Task: estimate the r²SCAN+rVV10 result for a-Al₂₃.₂Mg₈.₄Ti₈.₄O₆₀ (remark: a learned potential made the glass).
Answer: density 3.26 g/cm³

Task: estimate the r²SCAN+rVV10 result for Ca₃SnTe₄ (Cmmm).
Answer: field gradient Vzz (Sn) -0.85 ×10²¹ V/m² and field gradient's asymmetry (Sn) 0.41